DFT (r2SCAN) predicts that rhombohedral RbGa3O5 [#167] has a unit cell volume (hexagonal axes, 108 atoms) of 1245 Å³. DFT (r2SCAN) gives tetragonal MnFe2Ni [#139] (remark: doubtful: it relaxed to a cell whose proportions differ from the given one's by over 8%) a unit-cell volume (8 atoms) of 96.86 Å³.